{"compound": "Ba₂RhSbO₆", "space_group": "#225", "method": "DFT (r2SCAN)", "highest nuclear quadrupole resonance frequency of oxygen [MHz]": 2.81}
{"compound": "Ba₂BiRhO₆", "space_group": "#225", "method": "DFT (r2SCAN)", "highest nuclear quadrupole resonance frequency of oxygen [MHz]": 1.90}
{"compound": "Cs₂SrCaI₆", "space_group": "#225", "method": "r2SCAN+rVV10", "highest nuclear quadrupole resonance frequency of iodine [MHz]": 49.4}